| Crystal | Space group | Method | Remark | Result |
|---|---|---|---|---|
| Ge3O4 | Pbam | DFT (r2SCAN) | - | energy above the ground-state hull 173 meV atom⁻¹; E_coh per atom 4.67 eV atom⁻¹; mass per unit volume 5.17 g/cm³ |
| Co2GaZn | I4/mmm | DFT (r2SCAN) | - | number of 4p electrons per gallium atom in filled states 2.9; occupied Ga 4p band centre relative to E_F -3.94 eV |
| AsGaNi5 | P4/mmm | DFT (r2SCAN) | - | bulk elastic modulus 190 GPa |
| Fe3C(110)/SrMg2As2(10-11) interface | - | r2SCAN+rVV10 with HSE06 band edges | this method failed a lab check: a barrier's change between two metals on one substrate | electron Schottky barrier 0.673 eV; hole Schottky barrier 1.18 eV |